DFT results

Formula, Space group, Case, Theory, Remark, Surface energy γ [J/m²]
Ni7Pt4Zn2In3N2, No. 123, "(001) surface, ISPIN = 1", r2SCAN, -, 1.26
Cu2Au5, C2/c, (201) surface, r2SCAN, -, 0.96
Nb2Te3, No. 12, "(100) surface, 6.2 Å thick film", optB88-vdW, doubtful: it includes the strain energy of another functional's geometry, 0.14
WPd2Ag, No. 123, "(110) surface, 5.9 Å thick film", HSE06, doubtful: it includes the strain energy of another functional's geometry, 1.79
wurtzite-derived orthorhombic zinc tin nitride, No. 33, (210) surface, r2SCAN+rVV10, may be polar, 1.91
Sr4Ta3VO12, No. 229, (100) surface, r2SCAN, -, 1.28
Y2Mn3Si, No. 166, (10-11) surface, r2SCAN, -, 1.55
BiTeSe4, P2/m, (11-1) surface, r2SCAN+rVV10, -, 0.28
rock salt titanium nitride, No. 225, "(111) surface, terminated by half a plane of Ti over N", r2SCAN, -, 3.31
bixbyite dysprosium oxide, -, (111) surface, r2SCAN+rVV10, -, 1.28
Hf2(CN2)N2, No. 164, "(01-11) surface, terminated by N over N and Hf2C", r2SCAN, -, 1.06
Ba2CuF6, I4/mmm, "(102) surface, ending in half a plane of F over Ba", r2SCAN, -, 0.56
NiPdSi2, Pmc21, "(111) surface, no spin", r2SCAN, -, 1.52
Cu2InBS4, No. 82, (101) surface, r2SCAN, -, 0.38
Fe6AlGe, No. 123, (112) surface, r2SCAN, -, 1.98
Dy2Ir3Al, No. 166, (0001) surface, r2SCAN, -, 1.97
Sb4Te2S, No. 166, (0001) surface, r2SCAN+rVV10, -, 0.18
CS2, Cmce, (113) surface, r2SCAN+rVV10, -, 0.11
Pt5Be4Cd, P4/mmm, (105) surface, LDA, -, 2.06
Mg3Te2Se, No. 9, (22-1) surface, r2SCAN+rVV10, -, 0.62
PtPd5, No. 12, "(010) surface, 16.5 Å thick film", PET-MAD-S 1.6 (machine-learned potential), -, 1.81
CaNi2Si, No. 194, "(10-11) surface, terminated by half a plane of Si over Ni", r2SCAN, -, 1.68
Cs2KAs, No. 216, (100) surface, r2SCAN, may be polar, 0.41
CoNi3Si8, No. 139, "(112) surface, ISPIN = 1", r2SCAN, -, 1.30
CaCu5-type LaCu5, -, (20-21) surface, r2SCAN, -, 1.30
HfZrBi, No. 62, "(100) surface, 11.2 Å thick film", BLYP, doubtful: it includes the strain energy of another functional's geometry, 1.27
TiCoAgAl, No. 99, "(110) surface, 4.0 Å thick film", SOGGA, doubtful: it includes the strain energy of another functional's geometry, 1.80
YCu2O4, C2/c, "(110) surface, ending in half a plane of Cu over YO", r2SCAN, -, 2.02
Ga3SbTe3, No. 8, (20-1) surface, r2SCAN+rVV10, may be polar, 0.51
Al3RhO6, P21/c, (100) surface, r2SCAN+rVV10, -, 1.16
Ta4Si3, No. 220, (611) surface, r2SCAN, -, 2.00
PtAuZnGa3, No. 129, (101) surface, r2SCAN, -, 0.93